Computed values

Within r2SCAN, Al1 B2 In1 O6 [No. 148] (at 300 K) is found to have a cubic forces at classical thermal displacements percent of harmonic of 12, a four phonon percent of heat carrying phonons scattering of 3 and a tunnelling percent of conductivity of 2.
Br2 O1 S1 [No. 29] was studied in r2SCAN+rVV10, where its nearest neighbours (S–O) equals 1.45 Å and its nearest neighbours (S–Br) equals 2.26 Å.
8H-barium manganese trioxide [No. 194] was studied in r2SCAN + spin-orbit coupling, where its magnetic anisotropy constant equals -0.23 MJ/m³ and its magnetic anisotropy energy equals -0.094 meV per magnetic atom.
chalcopyrite CdSiAs2 [I-42d] was studied in derived from AMSET without the carriers' screening of phonons (r2SCAN's bands fitted to HSE06's, with spin-orbit coupling), and from the phonons' Boltzmann equation (r2SCAN+rVV10), where its peak figure of merit with holes at 600 K for the lattice scaled from 300 K equals 0.311.
Within r2SCAN, Cu2S2O7 [C2/c] is found to have an energy above hull of 159 meV/atom, a cohesive energy of 4.07 eV/atom and a density of 3.38 g/cm³.
Mg4As2O [I4/mmm] was studied in r2SCAN, where its electron Frohlich coupling equals 0.937, its electron polaron binding equals 39 meV, its electron polaron mass equals 0.35 m_e and its mean longitudinal polar phonon equals 41 meV.
Within r2SCAN+rVV10 with HSE06 band edges, a Se self-interstitial (Seᵢ) in ordered CdSe₀.₂₅S₀.₇₅ [No. 31] is found to have a zero phonon line (electron capture at charge +1) of 1.43 eV, a relaxation energy (electron capture at charge +1) of 0.41 eV, an emission peak if radiative (electron capture at charge +1) of 1.02 eV and an emission width at 300 K (electron capture at charge +1) of 0.35 eV.
Within PBEsol, Hf4Zr6Ga3Sb3 [P-62m] is found to have a net moment of 0.0 μB per atom.